Calculated properties

trigonal K2PbSnAs2 (space group No. 156) | DFT (PBEsol) | cell volume V: 190.3 Å³ | number of formula units Z: 1
hexagonal NpAu2 (space group No. 191) | DFT (r2SCAN) | unit cell volume: 67.62 Å³ | number of formula units Z: 1
cubic Cs2AuCoF6 (space group No. 225) | DFT (PBEsol) (remark: doubtful) | conventional cell volume (Z = 4): 637.5 Å³
orthorhombic NiAl (space group No. 62) | PET-OMat-S (machine-learned potential) | cell volume V (8 atoms): 97.86 Å³
orthorhombic HfPd (space group No. 63) | DFT (PBEsol) | volume of the unit cell (8 atoms): 144.8 Å³ | volume per atom: 18.10 Å³
tetragonal AuCuAl2Se4 (space group No. 82) | CAM-B3LYP | cell volume V (Z = 2): 373.9 Å³ | volume per atom: 23.37 Å³
cubic AuZnGa (space group No. 216) | DFT (r2SCAN) | unit cell volume: 220.6 Å³ | number of atoms in the cell: 12
orthorhombic ScOsSi (space group No. 62) | DFT (r2SCAN) | cell volume V: 192.6 Å³ | number of atoms in the cell: 12
Zn3BeTe4 (space group P-43m) | r2SCAN+rVV10 | unit-cell volume: 213.8 Å³ | number of atoms in the cell: 8
trigonal Ga6N5P (space group No. 156) | DFT (PBEsol) | conventional cell volume (Z = 1): 151.2 Å³
MgGa2SnO6 (space group P-3m1) | DFT (LDA) (remark: doubtful: it relaxed to a cell whose proportions differ from the given one's by over 8%) | cell volume V (10 atoms): 112.4 Å³
monoclinic Cs2Ga2As2O (space group No. 12) | hybrid DFT (HSE06) | cell volume V (Z = 2): 377.5 Å³